[PET-OMAD-S (machine-learned potential)] Mg2Cd5STe6 [Cm]: volume of the unit cell (28 atoms) = 906.2 Å³
[r2SCAN+D4] cristobalite-type PNO [#24]: volume of the unit cell = 146.0 Å³, number of formula units Z = 4, volume per atom = 12.16 Å³